{"compound": "TiNbZn4", "space_group": "F-43m", "system": "-1.5% biaxial strain in the (001) plane", "method": "r²SCAN", "volume [Å^3/atom]": 14}
{"compound": "ZrAgAu", "space_group": "P21/m", "method": "r²SCAN", "EFG tensor eigenvalue Vzz for Zr [×10²¹ V/m²]": 2.81, "(Vxx − Vyy)/Vzz at the Zr site": 0.47, "absolute value of the nuclear quadrupole coupling constant of zirconium [MHz]": 12.0, "highest NQR transition frequency for Zr [MHz]": 3.46}
{"compound": "hexagonal Pb2(BO3)F", "space_group": "P63/m", "method": "r²SCAN", "ω_max [cm^-1]": 1344, "DOS-weighted average phonon frequency ωav [cm^-1]": 368, "first-moment Debye temperature [K]": 706, "width of the largest phonon bandgap [cm^-1]": 273, "zero-point energy [meV per atom]": 68.4, "specific heat at constant volume at 298 K [J g⁻¹ K⁻¹]": 0.268}
{"compound": "tetragonal BaCu2GaSe4", "space_group": "I-42m", "method": "r²SCAN", "EFG tensor eigenvalue Vzz for Ba [×10²¹ V/m²]": -1.09, "(Vxx − Vyy)/Vzz at the Ba site": 0.00, "absolute value of the nuclear quadrupole coupling constant of barium [MHz]": 6.22, "highest NQR transition frequency for Ba [MHz]": 3.11, "EFG tensor eigenvalue Vzz for Cu [×10²¹ V/m²]": 1.21, "(Vxx − Vyy)/Vzz at the Cu site": 0.00}